Calculated properties

Task: estimate the DFT (r2SCAN) result for orthorhombic ordered LaZr₀.₅Ti₀.₅Si₀.₅Ge₀.₅ (P222) (2:2 superlattice).
Answer: average bond length from Ge to its 4 closest atoms 2.807 angstrom